First-principles data

tetragonal K2GeMoN4 (I-4)
functional: MACE-MPA-0 (machine-learned potential)
remark: without LO-TO splitting
highest-frequency Γ mode without LO–TO splitting: 873 cm⁻¹